Calculated properties

orthorhombic In2Pd2Ti in Pmmn
functional: DFT-r2SCAN
ρ × λ (worst axis): 64.2 ×10⁻¹⁶ Ω m²

orthorhombic Cu3Pd13 in Amm2, neutral Pd antisite on the Cu site (next to 2 Cu and 10 Pd), 32-atom cell, Pd-rich
functional: PET-OMAD-S (machine-learned potential)
formation energy E_f: 0.0 eV